DFT results

CuAu-ordered InAlAs2 (P-4m2) was studied in HSE06 + spin-orbit coupling, where its thermopower S (undoped, a direction, 900 K) equals -551 uV/K and its undoped c-axis Seebeck coefficient at 900 K equals -418 uV/K. AgPtAsS2 (Cmc21) was studied in HSE06 + spin-orbit coupling, where its thermopower S (undoped, a direction, 600 K) equals 27 uV/K, its Seebeck tensor component S_bb at 600 K without doping equals -260 uV/K, its Seebeck tensor component S_bb at 900 K without doping equals -206 uV/K, its undoped c-axis Seebeck coefficient at 600 K equals -443 uV/K and its undoped c-axis Seebeck coefficient at 900 K equals -302 uV/K. Zr3N4 (Fd-3m) was studied in HSE06 + spin-orbit coupling, where its thermopower S (undoped, T = 900 K) equals -338 uV/K. strontium zinc antimonide (SrZn₂Sb₂) (P3̄m1) was studied in HSE06 + spin-orbit coupling, where its thermopower S (undoped, T = 300 K) equals -96 uV/K, its thermopower S (undoped, T = 600 K) equals -92 uV/K and its thermopower S (undoped, T = 900 K) equals -85 uV/K. barium gallium antimonide (Ba₃Ga₂Sb₄) (C2/m) was studied in r²SCAN + spin-orbit coupling (remark: The undoped crystal's own electrons and holes change the coefficient by 10 μV/K or more up to 10²⁰ per cm³ at 300 K, up to 10²¹ at 600 K and up to 10²¹ at 900 K, and the second set's often at heavier doping and lower temperature too. Those values, of which some even have their sign reversed, hang on the overlap, and on giving electrons and holes the same relaxation time. r2SCAN can close a real gap. HSE06 gives these bands no gap), where its Seebeck coefficient α without doping (third most conductive axis, T = 300 K) equals -4 uV/K and its Seebeck coefficient α without doping (third most conductive axis, T = 900 K) equals 23 uV/K. magnesium cadmium telluride (MgCd₃Te₄) (I4̄2m) was studied in r²SCAN + spin-orbit coupling, where its thermopower S (undoped, T = 900 K) equals -514 uV/K. Within r²SCAN + spin-orbit coupling, indium gallium nitride (InGa₂N₃) (Cc) (remark: The undoped crystal's own electrons and holes change the coefficient by 10 μV/K or more up to 10¹⁸ per cm³ at 900 K, and the second set's often at heavier doping and lower temperature too. Those values hang on the gap, and on giving electrons and holes the same relaxation time. r2SCAN usually makes a gap too narrow. HSE06 gives these bands a gap of 1.92 eV) is found to have a thermopower S (undoped, best-conducting direction, 900 K) of -438 uV/K, an intrinsic thermopower along the second most conductive direction at 900 K of -445 uV/K and a Seebeck coefficient α without doping (third most conductive axis, T = 900 K) of -483 uV/K. bismuth magnesium oxide (BiMgO₃) (Pnma) was studied in r²SCAN + spin-orbit coupling (remark: The undoped crystal's own electrons and holes change the coefficient by 10 μV/K or more up to 10²¹ per cm³ at 300 K, up to 10²¹ at 600 K and up to 10²¹ at 900 K, and the second set's often at heavier doping and lower temperature too. Those values hang on the overlap, and on giving electrons and holes the same relaxation time. r2SCAN can close a real gap. HSE06 gives these bands no gap), where its thermopower S (undoped, T = 300 K) equals 1 uV/K, its thermopower S (undoped, T = 600 K) equals 0 uV/K and its thermopower S (undoped, T = 900 K) equals 1 uV/K.